Simulation summary

crystal & symmetry & case & functional & remark & result \\
\hline
AgYSb2 & P4/nmm & - & DFT (r2SCAN) & - & wavelength of the reflectance dip 510 nm; reflectance at the dip 44 % \\
Co5SiB2 & I4/mcm & - & DFT (r2SCAN) & - & rigidity modulus 103 GPa; elastic modulus (E) 271 GPa \\
Al3RuSc4 & P4/mmm & - & DFT (r2SCAN) & - & ΔEf -0.56 eV per atom \\
Sc7Cl10 & C2/m & - & DFT (r2SCAN) & - & ratio of bulk modulus to shear modulus 1.43; longitudinal elastic wave velocity (vl) 3.72 km/s; vt 2.24 km/s; average acoustic velocity 2.48 km/s; Debye temperature (ΘD) 254 K; κ_min 0.54 W/(m·K) \\
TcAg2NaF8 & P2/m & - & r2SCAN+rVV10 & - & Vzz at the Na nucleus -2.10 ×10²¹ V/m²; sodium electric field gradient (EFG) asymmetry parameter 0.42; unsigned quadrupole coupling constant (QCC) of Na 5.28 MHz; highest ν_NQR(Na) 2.71 MHz; Vzz at the Ag nucleus 6.99 ×10²¹ V/m²; silver electric field gradient (EFG) asymmetry parameter 0.99 \\
MgNiO3 & R-3 & (0001) surface, 4.5 Å film & rVV10 & doubtful: it includes the strain energy of another functional's geometry & surface energy γ 1.33 J/m² \\
LaMn6Te8 & Fm-3m & - & DFT (r2SCAN) & - & compression modulus 48 GPa \\
In3BP3Sb & Amm2 & - & AK13 & - & conduction-band effective mass 0.11 mₑ \\
SnRhNiTi & F-43m & - & DFT (r2SCAN) & - & wavelength of the reflectance dip 730 nm; reflectance at the dip 43 % \\
Np3InK4S8 & R-3m & - & r2SCAN+rVV10 & - & average volume per atom 26.4 Å^3/atom \\
NiMn & P4/mmm & on the lattice of MnCu & r2SCAN+rVV10 & - & density of electronic states g(E) within roughly 0.4 eV on either side of the Fermi level 0.764 states/eV per atom; maximum site-projected spin moment 3.833 μ_B \\
Zn2Zr6Mg & C2/m & - & DFT (r2SCAN) & - & worst-axis resistivity scaling figure of merit ρ0 × λ 20.4 ×10⁻¹⁶ Ω m² \\
SnInCo2O6 & R3 & - & r2SCAN+U & - & calculated VBM–CBM gap 2.41 eV \\
cubic Sc2O3 & - & Zr(Sc), site 8a at 0 0 0 & r2SCAN with HSE06 band edges & - & zero-phonon line energy E_ZPL for capture of a hole by the defect with charge 0 4.91 eV; lattice relaxation energy for hole capture by the 0 charge state 0.89 eV; ⟨ħω⟩ (h⁺ capture, initial q = 0) 71 meV; lower bound on the electron–phonon coupling strength (Huang–Rhys S) for hole capture at defect charge 0 12.6; classical nonradiative hole-trapping barrier (defect charge 0 before capture) 4.52 eV; Eem (radiative h⁺ capture, initial charge 0) 4.02 eV \\
Ni2Mg2La & C2/m & - & DFT (r2SCAN) & - & density of states at the Fermi energy 0.59 per eV per atom \\
Co2AlSi2 & P-3m1 & (0001) surface, no spin & DFT (r2SCAN) & - & surface energy γ 1.78 J/m² \\
Ni3Cu3Se8 & R-3m & - & DFT (r2SCAN) & - & average volume of copper atoms by Bader partitioning 13.6 Å^3; average volume of nickel atoms by Bader partitioning 10.6 Å^3; average volume of selenium atoms by Bader partitioning 23.3 Å^3 \\
Cu5PSe4Cl2 & Amm2 & - & DFT (r2SCAN) & - & average volume per atom 19.3 Å^3/atom \\
CuDy2BaO5 & Pnma & - & r2SCAN+U & - & 5p-projected electron count per Ba site in the occupied bands 5.9; barium 5p band centre (filled states only, valence band top at zero) -10.98 eV; 5d-projected electron count per Dy site in the occupied bands 1.3; dysprosium 5d band centre (filled states only, valence band top at zero) -2.68 eV; 3d-projected electron count per Cu site in the occupied bands 9.2; copper 3d band centre (filled states only, valence band top at zero) -3.50 eV \\
TiMn2O4 & P4_322 & - & r2SCAN+U & - & magnetic moment on the titanium atom -0.04 μ_B \\
Ru5Zr4Ca & P4/mmm & - & DFT (r2SCAN) & - & interband contribution to ε2 at 0.5 eV 45; interband contribution to ε2 at 0.75 eV 29; interband contribution to ε2 at 1 eV 21; interband contribution to ε2 at 1.25 eV 26; interband contribution to ε2 at 1.5 eV 27; interband contribution to ε2 at 2 eV 17 \\
Sn13La5 & Immm & - & DFT (r2SCAN) & - & average La Bader charge 1.36 e; average Sn Bader charge -0.52 e \\
film of tetragonal PdSe(100) on CaFe2O4-type SrY2O4(100) & - & - & r2SCAN+rVV10 & - & ideal work of separation 1.30 J/m²; closest atomic contact across the interface 2.11 Å; potential step due to the interface dipole 2.09 eV \\
AlCsTe2 & C2/c & - & r2SCAN+D3(BJ) & - & lowest ω_opt(Γ) (< 0 if imaginary) 24.94 cm-1; average electronic part of the relative permittivity 4.498; n_avg (long-wavelength limit, mean over directions) 2.121 \\